Simulation summary

Li<sub>2</sub>LaY<sub>2</sub>Ga (P4/mmm, no. 123) by DFT (r2SCAN) (remark: the magnetic order is undecided) -> magnetic moment 0.53 μB per formula unit
Li<sub>3</sub>Ni<sub>3</sub>AgO<sub>8</sub> (R-3m, no. 166) by DFT (PBE) (remark: another spin order may be lower) -> magnetic moment 1.82 μB per formula unit